hexagonal carbon diselenide in No. 194
functional: TPSS
remark: doubtful: it includes the strain energy of another functional's geometry
relative energy vs. the Cmce polymorph: 894.3 meV per atom